First-principles data

Crystal; Space group; Case; expt.; Functional; Remark; Result
Sc4Mg3Cu2; I4/mmm; no spin; -; r2SCAN meta-GGA; -; "crystal density 3.42 g cm⁻³; cohesion energy 3.32 eV per atom; electronic density of states at the Fermi level N(E_F) 0.52 per eV per atom"
tetragonal La₂BaO₄; I4̄2d; -; -; r²SCAN+rVV10; -; "crystal density 6.97 g cm⁻³; energy relative to competing phases 93 meV per atom; cohesion energy 6.55 eV per atom"
orthorhombic Ni₄TiSi; Cmmm; -; -; r2SCAN meta-GGA; -; E_form -0.43 eV per atom
rhombohedral NbNaN₂; R3̄m; -; -; GGA-PBE; doubtful; hole effective mass (harmonic mean over directions) 0.321 m_0
trigonal Al₂GaNP₂; P3m1; -2.25% biaxial strain in (0001), no Poisson relaxation; -; PET-MAD-S 1.6 (machine-learned potential); -; "strain-induced change in total energy 13.01 meV per atom; mean biaxial stress (tension positive) -5.824 GPa"
Mo; -; (110) surface slab, approx. thickness 9 Å, Ag instead of the outermost Mo; -; GGA-PBE; -; near-Fermi-level density of states (DOS, window half-width ≈ 0.2 eV) 0.598 states/eV per atom
trigonal ScBaSiH; P3m1; constrained to the BaAlSiH lattice; -; GGA-PBEsol; -; computed smallest valence-to-conduction band gap at the same k-point 1.056 eV
tetragonal AgPt; P4/mmm; constrained to the PtZn lattice; -; r2SCAN meta-GGA; -; (ρλ)_c 9.634 10⁻¹⁶ Ω m²
trigonal AlBP₂; P3m1; under biaxial strain of +1% in the (112̄0) plane; -; DFT-LDA; doubtful: the gap is so narrow that the bands may be inverted; electron effective mass 0.28 m_0
ZrInN2; P4/mmm; -; -; GGA-PBE; -; "near-Fermi-level density of states (DOS, window half-width ≈ 0.4 eV) 0.299 states/eV per atom; energy of mixing ΔE_mix (reference states: ZrN and InN, both in space group Fm3̄m) 171.3 meV per atom"
tetragonal NbTiO₄; P4̄2₁m; -; -; MACE-MPA-0 (machine-learned potential); -; lowest zone-center optical phonon frequency (negative if imaginary) 89.54 1/cm
orthorhombic OsMn₂; Pnma; -; -; r2SCAN meta-GGA; -; "crystal density 12.18 g cm⁻³; cohesion energy 4.90 eV per atom; electronic density of states at the Fermi level N(E_F) 0.87 per eV per atom"
tetragonal Bi₂SrSb₂O₉; I4/mmm; -; -; r2SCAN meta-GGA; -; "electron density-of-states effective mass 0.52 m_0; m*_e along the lightest axis 0.31 m_0; m*_e along the heaviest axis 2.12 m_0; splitting between the lowest and next conduction bands at the conduction band minimum 1.45 eV; DOS effective mass m_d* for holes 4.26 m_0; effective hole mass m_h* along the direction of smallest mass 1.50 m_0"
La2Y2N2Te3; C2/m; -; -; r²SCANh; -; computed bandgap 1.67 eV
hexagonal PbGd₂; P6₃/mmc; -; -; r2SCAN meta-GGA; -; "crystal density 9.88 g cm⁻³; energy relative to competing phases -16 meV per atom; cohesion energy 4.26 eV per atom; electronic density of states at the Fermi level N(E_F) 0.21 per eV per atom"
Ag3Tl7; P63mc; -; -; a learned potential, at 300 K with vibrations, on a structure that the potential relaxed and DFT didn't; -; vibrationally corrected equilibrium volume at 300 K (machine learning interatomic potential) 24.94 Å³ per atom
tetragonal La₂Te; I4/mmm; -; -; isotropic Eliashberg theory in PBEsol; -; isotropic Migdal–Eliashberg critical temperature 2.0 K
trigonal BaBe₂P₂O₈; P3̄; -; BaBe2P2O8 (minjiangite, P6/mmm): density 3.507 g/cm³ (single crystal, X-ray density); r2SCAN meta-GGA; -; "crystal density 3.48 g cm⁻³; energy relative to competing phases -59 meV per atom; cohesion energy 5.94 eV per atom"
monoclinic GeAs₂Te₄; C2/m; -; -; vdW-DF3-opt2; -; atomic volume 28.5 Å³ per atom
orthorhombic Ir₂YB₂; Fddd; -; -; GGA-PBE; -; "crystal density 11.16 g cm⁻³; energy relative to competing phases -55 meV per atom; cohesion energy 7.02 eV per atom; electronic density of states at the Fermi level N(E_F) 0.48 per eV per atom"
tetragonal Al₄Sr; I4/mmm; -; -; GGA-PBEsol; -; atomic volume 21.8 Å³ per atom
trigonal SnGe₂S₃Se₃; P31m; 2D sheet, 3-layer; -; PET-MAD-S 1.6+D3(BJ) (machine-learned potential); -; cleaving energy 0.34 J/m2
CuHg2Cl2; P-4m2; -; -; r2SCAN meta-GGA; -; "photon-energy span of the hyperbolic band 0.00 eV; CIE 1976 a,b chroma 7; CIELAB lightness 72; color coordinate a* 0.00; b* value 7; lowest plasma energy ħω_p over all polarisations 0.96 eV"
orthorhombic NbScDy₂O₇; Imma; -; -; r2SCAN meta-GGA; -; atomic volume 12.5 Å³ per atom